Calculated properties

formula, symmetry, theory, result
Cd5TeS4, I-4, r2SCAN, unit cell volume 540.8 Å³; number of formula units Z 2
Al3Co, Pm-3m, PBE, unit cell volume 54.61 Å³; number of atoms in the cell 4; volume per atom 13.65 Å³
CaCd2Al2, I4/mmm, r2SCAN, volume of the conventional unit cell (10 atoms) 224.3 Å³; volume per atom 22.43 Å³
SmNi4Sn2, "I4/mcm, #140", MACE-MPA-0 (machine-learned potential), cell volume (Z = 4) 467.7 Å³; volume per atom 16.70 Å³
fluorite-type cobalt disilicide, "Fm-3m, #225", r2SCAN, cell volume V 150.1 Å³; number of atoms in the cell 12
HgAl2S4, "I-42m, #121", r2SCAN+rVV10, unit cell volume 308.8 Å³; number of formula units Z 2
KCr4F13, "I-4, #82", PBE+U, unit cell volume 435.6 Å³; number of atoms in the cell 36; volume per atom 12.10 Å³
C15 YIr2, Fd-3m, PET-OMat-S (machine-learned potential), volume of the unit cell (24 atoms) 435.4 Å³
In2GaAl3P6, "P-4m2, #115", GFN1-xTB (tight binding), unit cell volume (12 atoms) 276.3 Å³
Si5GeN8, I-4, PBE, cell volume (28 atoms) 281.8 Å³; volume per atom 10.06 Å³
Ba5O(PO4)3, "P6_3/m, #176", r2SCAN, cell volume 704.8 Å³; number of atoms in the cell 42; volume per atom 16.78 Å³
NbSiCSn, "P3m1, #156", PBE, unit-cell volume (8 atoms) 148.8 Å³